Formula & Space group & System & Method & Remark & Surface energy [J/m2] \\
\hline
HfZr3C2 & R-3m & (10-11) surface & r2SCAN & - & 2.3 \\
CaCrF$_5$ & C2/c & (11-2) face, terminated by F over F, F and Ca$_2$Cr$_2$F$_4$ & r²SCAN+U & - & 0.6 \\
LaPd$_4$Sn$_2$ & P4$_2$/mnm & (001) face, 10.6 Å thin film & HISS & doubtful: it includes the strain energy of another functional's geometry & 1.3 \\
Sr$_3$Zn & P4/mmm & (110) face & r²SCAN+rVV10 & - & 0.5 \\
AcGaO$_6$SrTi & P2$_1$/m & (112) face & r2SCAN & - & 1.3 \\
Ge$_3$IPSn$_2$ & Fdd2 & (010) face & r2SCAN & - & 0.4 \\
Al$_9$Ni$_3$Y & R32 & (10-10) face, terminated by Al over Y$_2$Ni$_6$Al$_{16}$ & r2SCAN & - & 1.6 \\
CoMoRh$_2$ & I4/mmm & (100) face, 5.6 Å thin film & r²SCAN+rVV10 & doubtful: it includes the strain energy of another functional's geometry & 3.3 \\
GaPo$_2$Sb & R-3m & (11-26) face & r²SCAN+D4 & - & 0.4 \\
CuFSrTe & P4/nmm & (101) face, terminated by Sr over CuF & r2SCAN & - & 0.5 \\
Cd$_2$STe & Pna2$_1$ & (100) face & r²SCAN+rVV10 & - & 0.4 \\
Hg4CdSe4S & Imm2 & (010) surface & r2SCAN & - & 0.2 \\